At the r²SCAN+U level, tetragonal K₃Mn₂Cl₇ (I4/mmm, No. 139) shows a total magnetic moment of 0.00 μB/formula unit.
According to r²SCAN+rVV10, tetragonal KBC₄N₄ (I4₁/a, No. 88) has a total magnetic moment of 0.00 μB per formula unit.
According to DFT (r2SCAN), monoclinic Gd₄TiO₄Se₄ (C2/m, No. 12) (remark: the magnetic order is undecided) has a net moment of 0.00 μB/formula unit.
At the DFT (r2SCAN) level, Ca2LaH7 (P3m1) shows a total spin moment per formula unit of 0.00 μB.
According to r²SCAN+U, tetragonal V₄W₅O₂₅ (I4̄, No. 82) has a net moment of 0.00 μB/formula unit.
At the DFT-PBE level, CaFeGa4 (Pmma) (remark: other calculations of this phase find no net moment) shows a total spin moment of 0.73 μB per formula unit.
At the LDA (VWN) level, cubic Mn₃GeC (Pm3̄m, No. 221) (remark: other calculations of this phase find no net moment) shows a total magnetic moment of 2.84 μB per formula unit.
At the DFT (r2SCAN) level, PdHfF6 (R-3) shows a total magnetization of 0.00 μB per formula unit.